Calculated properties

Crystal & Space group & System & Functional & Result \\
\hline
Fe3B4 (0 1 1) & Immm, #71 & terminated by half a layer of Fe, with B beneath & r²SCAN & Δz of surface Fe (positive away from the slab center) -0.26 Å \\
Fm-3m Ir(110) on Pmmm KAuO2(001), fit 4 & - & - & r2SCAN+rVV10 & closest atomic contact across the interface 3.12 Å; interface dipole Δ 3.22 eV \\